Simulation summary

1. AlB2(0001) [P6/mmm]/BaTi2O5(001) [C2] contact: r2SCAN+rVV10 with HSE06 band edges (remark: this method failed a lab check: a barrier's change between two metals on one substrate) electron Schottky barrier 2.91 eV, hole Schottky barrier 0.66 eV